[r²SCAN+U] CuCr3O8 [C2/m, No. 12], calculated at 600 K: median speed of heat-carrying phonons along the lowest-κ direction = 1.5 km s⁻¹, median relaxation time τ of the heat carriers in the most thermally resistive direction = 1.0 ps
[r²SCAN] La2OS2 [Cmc21, No. 36], calculated at 300 K: median group speed of heat-carrying modes in the direction of best heat conduction = 2.1 km s⁻¹, κ-weighted median phonon lifetime for transport along the most conductive direction = 6.7 ps
[r²SCAN] Ti3AlC2 [P63/mmc], at 600 K: median group speed of heat-carrying modes in the direction of best heat conduction = 2.7 km s⁻¹, κ-weighted median phonon lifetime for transport along the most conductive direction = 5.7 ps
[r²SCAN+U] CrVMoO7 [P-1, No. 2], calculated at 300 K: median vg (heat carriers) = 2.5 km s⁻¹
[r²SCAN+U] Ba2NiTe4O10Cl2 [P-1], at 600 K: median speed of heat-carrying phonons along the lowest-κ direction = 1.3 km s⁻¹, median relaxation time τ of the heat carriers in the most thermally resistive direction = 5.8 ps
[r²SCAN] wurtz-stannite Li2CdGeO4, calculated at 300 K: median speed of heat-carrying phonons along the lowest-κ direction = 1.9 km s⁻¹, median relaxation time τ of the heat carriers in the most thermally resistive direction = 25 ps
[r²SCAN+U] FeAsO4 [P-1, No. 2], calculated at 300 K: median group speed of heat-carrying modes in the direction of best heat conduction = 2.2 km s⁻¹, κ-weighted median phonon lifetime for transport along the most conductive direction = 15 ps
[r²SCAN+rVV10] Ba3NbAs3O [Pnma, No. 62], calculated at 300 K: median speed of heat-carrying phonons along the lowest-κ direction = 1.3 km s⁻¹, median relaxation time τ of the heat carriers in the most thermally resistive direction = 15 ps
[r²SCAN] Na2Cu3Ge4O12 [P-1], at 600 K: median speed of heat-carrying phonons along the lowest-κ direction = 1.1 km s⁻¹, median relaxation time τ of the heat carriers in the most thermally resistive direction = 2.4 ps
[r²SCAN] CuScOTe [P4/nmm], at 300 K: median speed of heat-carrying phonons along the lowest-κ direction = 2.1 km s⁻¹, median relaxation time τ of the heat carriers in the most thermally resistive direction = 6.1 ps
[r²SCAN] GeO2 [Ama2], at 300 K: median vg (heat carriers) = 2.5 km s⁻¹
[r²SCAN] AgSc(SeO4)2 [C2/m, No. 12], calculated at 300 K: median speed of heat-carrying phonons along the lowest-κ direction = 0.96 km s⁻¹
[r²SCAN] SrEr2O4 [Pnma], at 600 K: median group speed of heat-carrying modes in the direction of best heat conduction = 2.0 km s⁻¹, κ-weighted median phonon lifetime for transport along the most conductive direction = 2.7 ps
[r²SCAN+rVV10] SnSe [I4/m, No. 87], calculated at 300 K: median speed of heat-carrying phonons along the lowest-κ direction = 1.0 km s⁻¹, median relaxation time τ of the heat carriers in the most thermally resistive direction = 9.7 ps
[r²SCAN+rVV10] BaP4Te2 [Pnma, No. 62], calculated at 300 K: median speed of heat-carrying phonons along the lowest-κ direction = 1.1 km s⁻¹, median relaxation time τ of the heat carriers in the most thermally resistive direction = 12 ps
[r²SCAN] Sr2ScGaS5 [Cmc21, No. 36], calculated at 300 K: median group speed of heat-carrying modes in the direction of best heat conduction = 1.8 km s⁻¹, κ-weighted median phonon lifetime for transport along the most conductive direction = 5.7 ps
[r²SCAN+rVV10] HfGeTe4 [Cmc21, No. 36], calculated at 600 K: median group speed of heat-carrying modes in the direction of best heat conduction = 1.4 km s⁻¹, κ-weighted median phonon lifetime for transport along the most conductive direction = 10 ps
[r²SCAN+U+rVV10] VOBr [Pmmn], at 300 K: median group speed of heat-carrying modes in the direction of best heat conduction = 2.5 km s⁻¹, κ-weighted median phonon lifetime for transport along the most conductive direction = 8.8 ps
[r²SCAN] beta-Ge3N4, calculated at 600 K: median speed of heat-carrying phonons along the lowest-κ direction = 2.7 km s⁻¹, median relaxation time τ of the heat carriers in the most thermally resistive direction = 13 ps
[r²SCAN+rVV10] α-BeCl2 [Ibam], at 300 K: median speed of heat-carrying phonons along the lowest-κ direction = 1.5 km s⁻¹, median relaxation time τ of the heat carriers in the most thermally resistive direction = 6.1 ps
[r²SCAN] diaspore (AlO(OH)) [Pnma, No. 62], calculated at 300 K: median speed of heat-carrying phonons along the lowest-κ direction = 3.8 km s⁻¹, median relaxation time τ of the heat carriers in the most thermally resistive direction = 5.8 ps
[r²SCAN+rVV10] Ba2ZnHfS5 [Cmc21], at 600 K: median group speed of heat-carrying modes in the direction of best heat conduction = 1.6 km s⁻¹, κ-weighted median phonon lifetime for transport along the most conductive direction = 4.2 ps
[r²SCAN] K2BaTa2O7 [I4/mmm, No. 139], calculated at 600 K: median speed of heat-carrying phonons along the lowest-κ direction = 2.3 km s⁻¹, median relaxation time τ of the heat carriers in the most thermally resistive direction = 68 ps
[r²SCAN] SrBiO2Br [Cmcm, No. 63], calculated at 300 K: median speed of heat-carrying phonons along the lowest-κ direction = 1.3 km s⁻¹, median relaxation time τ of the heat carriers in the most thermally resistive direction = 20 ps